{"formula": "Rb4NaMn3Br12", "sg": "Im-3m", "xc": "r2SCAN+U+rVV10", "ΔE_hull [meV atom⁻¹]": 27, "density of states at the Fermi level [per eV per atom]": 0.25, "bare Sommerfeld coefficient [mJ/(mol K²)]": 11.6, "mass per unit volume [g cm⁻³]": 4.05}
{"formula": "TiO", "sg": "P-62m", "xc": "r2SCAN+U", "entropy of lattice vibrations at 50 K [J/(mol K)]": 0.4, "entropy of lattice vibrations at 100 K [J/(mol K)]": 4.0, "entropy of lattice vibrations at 200 K [J/(mol K)]": 17.0, "entropy of lattice vibrations at 298 K [J/(mol K)]": 30.2, "entropy of lattice vibrations at 600 K [J/(mol K)]": 59.8, "entropy of lattice vibrations at 1000 K [J/(mol K)]": 84.2, "experiment": "TiO (phase not stated): standard entropy 34.85 J/(mol K) (298 K)"}
{"formula": "CoRhIr2", "sg": "C2/m", "xc": "DFT (r2SCAN)", "ΔE_hull [meV atom⁻¹]": 24, "E_coh per atom [eV/atom]": 6.10, "density of states at the Fermi level [per eV per atom]": 0.95, "bare Sommerfeld coefficient [mJ/(mol K²)]": 9.00, "mass per unit volume [g cm⁻³]": 16.89, "E_form (SOC) [eV/atom]": -0.007}
{"formula": "Nd2MgCu2", "sg": "P4/mbm", "xc": "DFT (r2SCAN)", "isochoric molar heat capacity at 50 K [J/(mol K)]": 58.5, "isochoric molar heat capacity at 100 K [J/(mol K)]": 98.5, "isochoric molar heat capacity at 200 K [J/(mol K)]": 117.0, "isochoric molar heat capacity at 298 K [J/(mol K)]": 121.0, "isochoric molar heat capacity at 600 K [J/(mol K)]": 124.0, "isochoric molar heat capacity at 1000 K [J/(mol K)]": 124.5}
{"formula": "Li2MgPd4Si", "sg": "R-3m", "xc": "DFT (r2SCAN)", "ΔE_hull [meV atom⁻¹]": 3, "E_coh per atom [eV/atom]": 3.90, "density of states at the Fermi level [per eV per atom]": 0.45, "bare Sommerfeld coefficient [mJ/(mol K²)]": 8.48, "mass per unit volume [g cm⁻³]": 7.52}
{"formula": "WMoSe2S2", "sg": "P-3m1", "xc": "r2SCAN+rVV10", "entropy of lattice vibrations at 50 K [J/(mol K)]": 10.8, "entropy of lattice vibrations at 100 K [J/(mol K)]": 40.2, "entropy of lattice vibrations at 200 K [J/(mol K)]": 103.8, "entropy of lattice vibrations at 298 K [J/(mol K)]": 153.0, "entropy of lattice vibrations at 600 K [J/(mol K)]": 250.8, "entropy of lattice vibrations at 1000 K [J/(mol K)]": 325.2}
{"formula": "(110) Fe2PtAl3 surface", "sg": "P4/mmm", "case": "film 8.2 angstroms in thickness", "xc": "PBEsol+DMFT", "Sommerfeld coefficient γ [mJ/(mol K²)]": 56.220}
{"formula": "La2CrN3", "sg": "Immm", "xc": "r2SCAN+rVV10, harmonic, at constant volume", "C_v (r2SCAN, harmonic, T = 298 K) [J/(mol K)]": 127.2}
{"formula": "Cu2Mg7O9", "sg": "P-1", "xc": "DFT (r2SCAN)", "entropy of lattice vibrations at 50 K [J/(mol K)]": 5, "entropy of lattice vibrations at 100 K [J/(mol K)]": 40, "entropy of lattice vibrations at 200 K [J/(mol K)]": 160, "entropy of lattice vibrations at 298 K [J/(mol K)]": 281, "entropy of lattice vibrations at 600 K [J/(mol K)]": 551, "entropy of lattice vibrations at 1000 K [J/(mol K)]": 770}
{"formula": "SrCaCo4C4", "sg": "I422", "xc": "PBEsol+DMFT", "Sommerfeld coefficient γ [mJ/(mol K²)]": 20.97}
{"formula": "BiZrS2", "sg": "C2/c", "xc": "DFT (r2SCAN)", "ΔE_hull [meV atom⁻¹]": 115, "E_coh per atom [eV/atom]": 4.70, "density of states at the Fermi level [per eV per atom]": 0.47, "bare Sommerfeld coefficient [mJ/(mol K²)]": 4.40, "mass per unit volume [g cm⁻³]": 6.16, "E_form (SOC) [eV/atom]": -1.248}
{"formula": "amorphous O10Si90 (2.385 g/cm3)", "xc": "r2SCAN+rVV10", "remark": "a learned potential made the glass", "phonon contribution to the entropy at room temperature [k_B per atom]": 2.41, "energy of zero-point motion [meV atom⁻¹]": 64.1}
{"formula": "Sc2Pt4Si3", "sg": "Cmce", "xc": "DFT (r2SCAN)", "ΔE_hull [meV atom⁻¹]": 74, "E_coh per atom [eV/atom]": 6.06, "density of states at the Fermi level [per eV per atom]": 0.31, "bare Sommerfeld coefficient [mJ/(mol K²)]": 6.48, "mass per unit volume [g cm⁻³]": 11.19, "E_form (SOC) [eV/atom]": -1.069}
{"formula": "cubic LiZnSb", "xc": "DFT (r2SCAN)", "entropy of lattice vibrations at 50 K [J/(mol K)]": 13.8, "entropy of lattice vibrations at 100 K [J/(mol K)]": 38.1, "entropy of lattice vibrations at 200 K [J/(mol K)]": 77.1, "entropy of lattice vibrations at 298 K [J/(mol K)]": 103.8, "entropy of lattice vibrations at 600 K [J/(mol K)]": 154.2, "entropy of lattice vibrations at 1000 K [J/(mol K)]": 192.0}
{"formula": "RuSi", "sg": "P4/nmm", "xc": "PBEsol+DMFT", "Sommerfeld coefficient γ [mJ/(mol K²)]": 2.580}
{"formula": "WCoB", "sg": "Pnma", "case": "double counting: fixed, bands: r2scan, kelvin: 600", "xc": "r2SCAN+DMFT at 600 K with a fixed double counting", "relative DMFT spectral weight of the magnetic ions at the poorer gap edge (taken as 0 for no gap or a gap set by a wide band) [%]": 0.00, "electronic heat capacity coefficient by DMFT [mJ/(mol K²)]": 1.5}
{"formula": "Y2TaNbGe2", "sg": "P-4m2", "xc": "DFT (r2SCAN)", "ΔE_hull [meV atom⁻¹]": 4, "E_coh per atom [eV/atom]": 5.79, "density of states at the Fermi level [per eV per atom]": 0.30, "bare Sommerfeld coefficient [mJ/(mol K²)]": 4.26, "mass per unit volume [g cm⁻³]": 7.81, "E_form (SOC) [eV/atom]": -0.726}
{"formula": "Cu2InGaSe4", "sg": "I-4", "xc": "DFT (r2SCAN)", "entropy of lattice vibrations at 50 K [J/(mol K)]": 44.0, "entropy of lattice vibrations at 100 K [J/(mol K)]": 116.8, "entropy of lattice vibrations at 200 K [J/(mol K)]": 228.8, "entropy of lattice vibrations at 298 K [J/(mol K)]": 303.2, "entropy of lattice vibrations at 600 K [J/(mol K)]": 439.2, "entropy of lattice vibrations at 1000 K [J/(mol K)]": 540.0}
{"formula": "V5Rh6Zn", "sg": "Immm", "xc": "DFT (r2SCAN)", "ΔE_hull [meV atom⁻¹]": 22, "E_coh per atom [eV/atom]": 5.23, "density of states at the Fermi level [per eV per atom]": 0.53, "bare Sommerfeld coefficient [mJ/(mol K²)]": 15.0, "mass per unit volume [g cm⁻³]": 9.63}
{"formula": "Sr2Pt3GaGe4", "sg": "P-4m2", "xc": "DFT (r2SCAN)", "ΔE_hull [meV atom⁻¹]": 25, "E_coh per atom [eV/atom]": 4.66, "density of states at the Fermi level [per eV per atom]": 0.37, "bare Sommerfeld coefficient [mJ/(mol K²)]": 8.8, "mass per unit volume [g cm⁻³]": 9.35, "E_form (SOC) [eV/atom]": -0.742}
{"formula": "Pt6Cu5P", "sg": "C2/m", "xc": "DFT (r2SCAN)", "ΔE_hull [meV atom⁻¹]": 43, "E_coh per atom [eV/atom]": 4.96, "density of states at the Fermi level [per eV per atom]": 0.36, "bare Sommerfeld coefficient [mJ/(mol K²)]": 10.3, "mass per unit volume [g cm⁻³]": 15.66, "E_form (SOC) [eV/atom]": -0.198}
{"formula": "CrZn12", "sg": "I4/mmm", "xc": "DFT (r2SCAN)", "ΔE_hull [meV atom⁻¹]": 64, "E_coh per atom [eV/atom]": 1.59, "density of states at the Fermi level [per eV per atom]": 0.21, "bare Sommerfeld coefficient [mJ/(mol K²)]": 6.5, "mass per unit volume [g cm⁻³]": 7.35}
{"formula": "BaCu(CO3)F2", "sg": "P63/m", "xc": "DFT (r2SCAN)", "isochoric molar heat capacity at 50 K [J/(mol K)]": 35.2, "isochoric molar heat capacity at 100 K [J/(mol K)]": 80.0, "isochoric molar heat capacity at 200 K [J/(mol K)]": 124.8, "isochoric molar heat capacity at 298 K [J/(mol K)]": 146.4, "isochoric molar heat capacity at 600 K [J/(mol K)]": 176.0, "isochoric molar heat capacity at 1000 K [J/(mol K)]": 189.6}
{"formula": "MnGeTe3", "sg": "R-3", "xc": "r2SCAN+rVV10", "ΔE_hull [meV atom⁻¹]": 7, "E_coh per atom [eV/atom]": 3.27, "density of states at the Fermi level [per eV per atom]": 0.36, "bare Sommerfeld coefficient [mJ/(mol K²)]": 4.25, "mass per unit volume [g cm⁻³]": 5.97, "E_form (SOC) [eV/atom]": -0.263}